At the r2SCAN0 level, Ga₂TeSe (P3̄m1) (P-3m1 order with 0% unlike pairs) (remark: doubtful: it includes the strain energy of another functional's geometry) shows a total energy with respect to the P63mc-ordered phase of 0.506 meV/atom.